Compound  Space group  Method  Result
triclinic TiPt₃Sb₅  #1  r²SCAN+rVV10  unit cell volume (72 atoms) 1577 Å³
Mg6AsP2Br3  R32  PET-OMAD-S (machine-learned potential)  unit cell volume (hexagonal axes) 887.9 Å³; number of atoms in the cell 36; volume per atom 24.66 Å³
tetragonal Ta₅W₄  #139  DFT-r2SCAN  unit cell volume 304.7 Å³; number of formula units Z 2
tetragonal PrAu₂Si₂  #139  DFT-r2SCAN  conventional cell volume 192.0 Å³; number of formula units Z 2; volume per atom 19.20 Å³
orthorhombic CaB₂C₆  #22  DFT-r2SCAN  volume of the conventional unit cell 414.4 Å³; number of formula units Z 4; volume per atom 11.51 Å³
monoclinic RaSb₂O₆  #12  PET-MAD-S 1.6 (machine-learned potential)  unit cell volume 296.2 Å³; number of formula units Z 2
cubic SnO₂  #227  rigid-ion Morse (force field)  unit cell volume 695.5 Å³; number of atoms in the cell 24; volume per atom 28.98 Å³
tetragonal Pt₂CuAl  #119  DFT (LDA)  conventional cell volume (8 atoms) 108.7 Å³; volume per atom 13.59 Å³
cubic Cs₂LiScBr₆  #225  r²SCAN+rVV10  unit cell volume (40 atoms) 1240 Å³; volume per atom 31.01 Å³
Hf3SnO8  P-43m  r²SCAN-L  volume of the conventional unit cell (12 atoms) 132.1 Å³
Ca2YAgAsBr5  P3m1  r²SCAN+rVV10  cell volume (Z = 2) 589.4 Å³
K2PtBr4  P4/mmm  DFT-PBEsol  volume of the unit cell 231.7 Å³; number of atoms in the cell 7